DFT results

Zr5Ru4Ni (space group P4/mmm, No. 123)
functional: MACE-MPA-0 (machine-learned potential)
wavenumber of the lowest-lying optical phonon at the Brillouin zone centre (negative if imaginary): 43.75 cm^-1

Sn2Si2CGe3 (space group Amm2, No. 38), -3% [001] uniaxial strain
functional: DFT (r2SCAN)
wavenumber of the lowest-lying optical phonon at the Brillouin zone centre (negative if imaginary): 51.34 cm^-1

ordered Ta1.5Nb1.5Pt (space group Pmm2, No. 25)
functional: DFT (PBEsol)
wavenumber of the lowest-lying optical phonon at the Brillouin zone centre (negative if imaginary): 66.57 cm^-1

Ge4SSe3 (space group Pmmm)
functional: DFT (r2SCAN)
wavenumber of the lowest-lying optical phonon at the Brillouin zone centre (negative if imaginary): -143.2 cm^-1